DFT results

Task: estimate the r²SCAN result for Ir4La8Ba (space group C2/m, No. 12).
Answer: hull distance 6 meV per atom, atomisation energy per atom 5.39 eV/atom, D_calc 7.15 g/cm^3 and SOC-corrected formation energy -0.600 eV/atom

Task: estimate the r²SCAN+rVV10 result for Mg2Na14Te9 (space group P-3, No. 147).
Answer: hull distance 7 meV per atom, atomisation energy per atom 2.77 eV/atom, D_calc 3.07 g/cm^3 and SOC-corrected formation energy -1.084 eV/atom